{"formula": "TiNbPt₈", "sg": "Amm2, no. 38", "xc": "r2SCAN meta-GGA", "magnetic moment per formula unit [μB]": 0.00}
{"formula": "TiH₃", "sg": "Pnnm, no. 58", "xc": "r2SCAN meta-GGA", "total spin moment [μB per formula unit]": 0.00}
{"formula": "rutile VO₂", "xc": "DFT-LDA", "magnetic moment [μB/formula unit]": 0.92}
{"formula": "Rb₂KRuF₆", "sg": "Fm3̄m, no. 225", "xc": "HSE03", "remark": "another spin order may be lower", "total spin moment [μB/formula unit]": 1.0}
{"formula": "H₄FeO₂Br₂", "sg": "C2/m, no. 12", "xc": "M08-SO", "remark": "other calculations of this phase find no net moment", "magnetic moment [μB/formula unit]": 4.00}
{"formula": "wurtzite HgS", "sg": "P63mc", "xc": "r2SCAN+rVV10", "magnetic moment [μB per formula unit]": 0.00}
{"formula": "SiSe₂", "sg": "P2₁/c, no. 14", "xc": "r2SCAN+rVV10", "magnetic moment [μB/formula unit]": 0.00}
{"formula": "Cu₃Cr₄O₁₂", "sg": "Im3̄, no. 204", "xc": "r2SCAN+U", "net moment per formula unit [μB]": 0.00}
{"formula": "NiScGa2S5", "sg": "P3m1", "xc": "r2SCAN+rVV10", "magnetic moment [μB per formula unit]": 0.00}
{"formula": "K3TaSe6", "sg": "P-42m", "xc": "r2SCAN meta-GGA", "net magnetisation per formula unit [Bohr magnetons]": 0.00}
{"formula": "C15 ZrMn₂", "xc": "RPBE", "magnetic moment [μB per formula unit]": 1.63}
{"formula": "Ag₃F₈", "sg": "P1̄, no. 2", "xc": "HSE06 hybrid DFT", "magnetic moment [μB/formula unit]": 1.00}
{"formula": "CuAgCoBr₄", "sg": "I4̄, no. 82", "xc": "BEEF-vdW", "remark": "another spin order may be lower", "magnetic moment [μB/formula unit]": 3.00}
{"formula": "FeCoRhZn", "sg": "F4̄3m, no. 216", "xc": "r2SCAN meta-GGA", "net magnetisation [μB per formula unit]": 4.83}
{"formula": "Lu₁₂BiTa₃O₂₈", "sg": "P2, no. 3", "xc": "r2SCANh", "total magnetic moment [μB/formula unit]": 0.00}
{"formula": "Zr₃Cu₂Zn₄", "sg": "Cccm, no. 66", "xc": "r2SCAN meta-GGA", "total magnetic moment [μB/formula unit]": 0.20}